First-principles data

r2SCAN+rVV10 run on Pbam PbZrO3(001), distorted by relaxation, on Fm-3m Pd(100) (remark: this method missed its lab check) finished: film material's bulk static relative permittivity normal to the interface = 89.1, bulk high-frequency dielectric constant of the film material along the film normal = 5.72
r2SCAN+rVV10 run on Pt (110) with a CaF2 (110) overlayer (remark: this method missed its lab check) finished: film material's bulk static relative permittivity normal to the interface = 7.05, bulk high-frequency dielectric constant of the film material along the film normal = 2.20